[r²SCAN] HgCdF6 (R-3): electron effective mass m* = 10.00 m₀
[GGA-PBEsol] Cs₂La₂ZnCdS₆ (Amm2, orthorhombic): electron effective mass m* = 0.36 m₀
[r2SCAN+rVV10] Rb₂MgSnS₄ (I4̄, tetragonal): electron effective mass m* = 0.47 m₀
[r2SCAN+rVV10] RbUOCl₄ (C2/m, monoclinic): electron effective mass m* = 24.00 m₀